{"formula": "Mn3PtN", "sg": "P-4m2", "xc": "PBEsol+DMFT", "maximum PM-phase persistent d-shell moment [μB]": 3.081, "max. d-shell μ_inst [μB]": 3.361}
{"formula": "Cu2Ni7", "sg": "#162", "case": "under an applied pressure of 8 GPa", "xc": "PBEsol+DMFT", "maximum PM-phase persistent d-shell moment [μB]": 0.296, "max. d-shell μ_inst [μB]": 1.021, "mass enhancement factor": 2.101}
{"formula": "AuIn2Ti", "sg": "#123", "xc": "PBEsol+DMFT", "maximum PM-phase persistent d-shell moment [μB]": 0.270, "max. d-shell μ_inst [μB]": 1.713, "mass enhancement factor": 1.234}